Calculated properties

Compound  Space group  Theory  Remark  Result
FeNbO4  Cmmm  DFT-PBEsol  not the ground state  unit-cell volume (Z = 2) 132.2 Å³
monoclinic CoTeSe  P2/m  DFT-r2SCAN  -  unit cell volume 119.2 Å³; number of atoms in the cell 6
Ca2MgO2I2  C2/m  DFT-PBEsol  -  unit cell volume (14 atoms) 310.4 Å³
monoclinic CH3N4NaO2  P21/c  r²SCAN+rVV10  -  volume of the conventional unit cell (Z = 4) 424.6 Å³
trigonal strontium platinum tungsten oxide SrPtWO6  P312  DFT-r2SCAN  -  volume of the conventional unit cell (Z = 1) 127.2 Å³
rhombohedral intermetallic Mn2Fe3Pt3  R3m  MACE-MPA-0 (machine-learned potential)  -  conventional cell volume (hexagonal axes) 331.9 Å³; number of atoms in the cell 24
orthorhombic zinc indium aluminum oxide ZnInAlO4  Imma  DFT-r2SCAN  -  unit cell volume (28 atoms) 310.7 Å³; volume per atom 11.10 Å³
SrRh2Zn2  I4/mmm  DFT-PBE  -  cell volume 195.4 Å³; number of formula units Z 2
monoclinic TlSeS  P21/c  rev-vdW-DF2  doubtful: the cell's symmetry or starting geometry may have kept it from a lower structure  conventional cell volume 349.5 Å³; number of formula units Z 4
tetragonal calcium copper germanide CaCu2Ge2  I4/mmm  DFT-PBEsol  -  unit cell volume (Z = 2) 169.5 Å³
orthorhombic tantalum tungsten molybdenum silicide TaW2MoSi8  Cmmm  DFT-HSE06  -  unit cell volume 326.1 Å³; number of atoms in the cell 24
orthorhombic zinc aluminum tantalum sulfide ZnAl2TaS6  Pmc21  r²SCAN+rVV10  -  unit-cell volume 1467 Å³; number of formula units Z 8
rhombohedral intermetallic Sc2Ni3Cu3  R32  DFT-PBEsol  -  volume of the conventional unit cell (hexagonal axes) 317.1 Å³; number of atoms in the cell 24
tetragonal zinc molybdate  I41/a  DFT-r2SCAN  -  cell volume (24 atoms) 268.8 Å³
orthorhombic intermetallic CuNb5  Cmmm  PET-OMat-S (machine-learned potential)  -  volume of the unit cell 209.7 Å³; number of formula units Z 2
rhombohedral ZnMg4S3Se2  R3m  DFT-PBEsol  -  unit cell volume (hexagonal axes) 696.6 Å³; number of formula units Z 3; volume per atom 23.22 Å³
C4N6  Cmce  r²SCAN+rVV10  -  unit cell volume (Z = 4) 532.0 Å³
monoclinic bismuth copper sulfide Bi8Cu7S15  Pm  DFT-r2SCAN  -  unit cell volume (30 atoms) 698.7 Å³; volume per atom 23.29 Å³
tetragonal barium thorium oxide Ba3Th2O7  I4/mmm  DFT-HSE06  -  unit-cell volume (24 atoms) 470.4 Å³
tetragonal lead tin selenide Pb4SnSe5  I4/mmm  PET-OMAD-S (machine-learned potential)  -  unit cell volume (Z = 2) 560.8 Å³
PtAuAg2  R3m  DFT-HSE06  -  unit cell volume (hexagonal axes) 200.7 Å³; number of atoms in the cell 12
tetragonal intermetallic MoRuNi2  I4/mmm  HISS  -  cell volume V 96.79 Å³; number of formula units Z 2
orthorhombic intermetallic TiW  Cmmm  EAM (force field)  -  unit cell volume 67.16 Å³; number of formula units Z 2; volume per atom 16.79 Å³
orthorhombic CaBa5Si2O2  Imm2  PET-OMAD-S (machine-learned potential)  -  volume of the conventional unit cell 560.8 Å³; number of formula units Z 2